BiSb (#51) was studied in r2SCAN+rVV10, where its E_coh per atom equals 2.66 eV atom⁻¹, its Fermi-level density of states equals 0.09 per eV per atom, its γ_band equals 0.42 mJ/(mol K²), its crystal density equals 8.25 g cm⁻³ and its energy of formation including the spin-orbit interaction equals 0.021 eV atom⁻¹. Experiment gives BiSb (R-3m) a density of 8.392 g/cm³ (284.15 K, specific gravity of Bi-Sb alloy).
Mn3SiO4F2 (Pnma) was studied in r2SCAN+U, where its heat capacity Cv at 50 K equals 30 J/(mol K), its heat capacity Cv at 100 K equals 88 J/(mol K), its heat capacity Cv at 200 K equals 158 J/(mol K), its heat capacity Cv at 298 K equals 192 J/(mol K), its heat capacity Cv at 600 K equals 230 J/(mol K) and its heat capacity Cv at 1000 K equals 242 J/(mol K).
Within harmonic phonons in HSE06 (as a correction to r2SCAN's, with PBEsol+U's Born charges), MgO₆Pt₃ (#146) is found to have a vibrational contribution to the entropy at T = 298 K at the HSE06 level of 185 J/(mol K), a CV (298 K, harmonic, HSE06) of 185 J/(mol K), an ω_upper/ω_lower of the lowest phonon gap (HSE06, 1 if none) of 1.03, a HSE06 hybrid-functional frequency of the top Gamma-point mode excluding the LO shift of 657 cm-1, a largest imaginary phonon frequency (HSE06, given as negative, 0 if none) of 0 cm-1 and a wavenumber of the lowest-lying q = 0 optical phonon at the HSE06 level (negative for an unstable mode) of 131 cm-1.
RhPt2Zn (P4/mmm) was studied in r2SCAN, where its energy above the convex hull equals 40 meV atom⁻¹, its E_coh per atom equals 4.87 eV atom⁻¹, its Fermi-level density of states equals 0.57 per eV per atom, its γ_band equals 5.40 mJ/(mol K²), its crystal density equals 16.05 g cm⁻³ and its energy of formation including the spin-orbit interaction equals -0.288 eV atom⁻¹.
Within r2SCAN, IrZn6 (Fm-3m) is found to have an energy above the convex hull of 49 meV atom⁻¹, an E_coh per atom of 2.44 eV atom⁻¹, a Fermi-level density of states of 0.30 per eV per atom, a γ_band of 4.90 mJ/(mol K²), a crystal density of 9.28 g cm⁻³ and an energy of formation including the spin-orbit interaction of -0.159 eV atom⁻¹.
KAgPuSeS2 (P21/m) was studied in r2SCAN+rVV10, where its energy above the convex hull equals 13 meV atom⁻¹, its E_coh per atom equals 4.13 eV atom⁻¹, its Fermi-level density of states equals 0.37 per eV per atom, its γ_band equals 5.16 mJ/(mol K²), its crystal density equals 5.69 g cm⁻³ and its energy of formation including the spin-orbit interaction equals -1.363 eV atom⁻¹.
CuSiSm (#194) was studied in r2SCAN, where its energy above the convex hull equals 0.0 meV atom⁻¹, its Fermi-level density of states equals 0.45 per eV per atom, its γ_band equals 3.18 mJ/(mol K²) and its crystal density equals 6.85 g cm⁻³.
Within r2SCAN+U, quasi-harmonic to first order, at constant pressure, with the electrons' part, if any, LiNbO3-type NiO₃Pb is found to have a CP (r²SCAN+U, T = 300 K) of 102.0 J/(mol K).
Within r2SCAN+rVV10, K₅O₂TeZn (#123) is found to have an energy above the convex hull of 22 meV atom⁻¹, an E_coh per atom of 2.85 eV atom⁻¹, a Fermi-level density of states of 0.10 per eV per atom, a γ_band of 1.98 mJ/(mol K²), a crystal density of 2.67 g cm⁻³ and an energy of formation including the spin-orbit interaction of -1.237 eV atom⁻¹.
Within r2SCAN, chalcopyrite BeN₂Si (#122) is found to have a heat capacity Cv at 50 K of 0.8 J/(mol K), a heat capacity Cv at 100 K of 6.0 J/(mol K), a heat capacity Cv at 200 K of 28.0 J/(mol K), a heat capacity Cv at 298 K of 49.6 J/(mol K), a heat capacity Cv at 600 K of 81.6 J/(mol K) and a heat capacity Cv at 1000 K of 92.4 J/(mol K).
Ag3Bi2SnSe6 (C2/m) was studied in r2SCAN, where its energy above the convex hull equals 14 meV atom⁻¹, its E_coh per atom equals 2.95 eV atom⁻¹, its Fermi-level density of states equals 0.19 per eV per atom, its γ_band equals 5.5 mJ/(mol K²), its crystal density equals 7.61 g cm⁻³ and its energy of formation including the spin-orbit interaction equals -0.273 eV atom⁻¹.
Mo₂TaTe₆ (#187) was studied in PBEsol+DMFT, where its electronic specific heat coefficient equals 8.685 mJ/(mol K²).
Ge₂La₃Ru (#62) was studied in r2SCAN, where its energy above the convex hull equals 22 meV atom⁻¹, its E_coh per atom equals 5.09 eV atom⁻¹, its Fermi-level density of states equals 0.58 per eV per atom, its γ_band equals 8.16 mJ/(mol K²) and its crystal density equals 6.90 g cm⁻³.
CuMg₄Rh (#123) was studied in r2SCAN, where its energy above the convex hull equals 40 meV atom⁻¹, its E_coh per atom equals 2.94 eV atom⁻¹, its Fermi-level density of states equals 0.27 per eV per atom, its γ_band equals 3.84 mJ/(mol K²) and its crystal density equals 4.26 g cm⁻³.
In₄LaPd₂Y (#38) was studied in r2SCAN, where its energy above the convex hull equals 15 meV atom⁻¹, its E_coh per atom equals 3.99 eV atom⁻¹, its Fermi-level density of states equals 0.58 per eV per atom, its γ_band equals 10.96 mJ/(mol K²) and its crystal density equals 8.14 g cm⁻³.
Within r2SCAN, doubly substituted Au₅Sn (Au → Zn at 10 of 20 Au sites, Sn → Al at 1 of 4 Sn sites) (remark: it fails the test of stability) is found to have a relative formation volume of 2.95 %, an enthalpy of formation from the elements of -0.159 eV/atom and an E_hull (compound itself excluded from the hull) of 0.062 eV/atom.